DFT results

At the r²SCAN+rVV10 level, TiSnS₄ (#187) shows a volume of the unit cell (6 atoms) of 126.6 Å³ and a volume per atom of 21.10 Å³.
At the SG4 level, Nb₆Mo₂WPt₃ (#71) shows a volume of the unit cell of 393.1 Å³ and a number of atoms in the cell of 24.
According to SCAN, Be₂SiGeP₃Sb (#1) has a volume of the unit cell of 149.4 Å³, a number of formula units Z of 1 and a volume per atom of 18.68 Å³.
At the MACE-MPA-0 (machine-learned potential) level, NaBi₂ (#227) shows a volume of the unit cell (24 atoms) of 818.7 Å³.
At the r²SCAN+rVV10 level, TeSe (#19) shows a volume of the unit cell of 558.1 Å³ and a number of atoms in the cell of 16.
According to RPBE, MoCo (#166) (remark: not the ground state) has a volume of the unit cell (hexagonal axes, Z = 3) of 81.87 Å³.
According to r²SCAN+rVV10, K₃Mn₅Al₂TiO₁₆ (#1) has a volume of the unit cell of 358.6 Å³, a number of atoms in the cell of 27 and a volume per atom of 13.28 Å³.
At the r²SCAN+U level, La4Ti9Si4O30 (C2/m) shows a volume of the unit cell of 1110 Å³, a number of formula units Z of 2 and a volume per atom of 11.81 Å³.
According to PET-OMat-S (machine-learned potential), GaAl₄P₄Sb (#160) has a volume of the unit cell (hexagonal axes, 30 atoms) of 674.2 Å³.
At the r²SCAN level, Fe₃₂AsSe₈S₂₃ (#35) shows a volume of the unit cell of 2586 Å³ and a number of formula units Z of 2.
According to r²SCAN, RuCu3Al4 (P4/mmm) has a volume of the unit cell (Z = 1) of 104.3 Å³.
At the r²SCAN level, InGa₂AlAs₄ (#38) shows a volume of the unit cell (16 atoms) of 386.6 Å³ and a volume per atom of 24.17 Å³.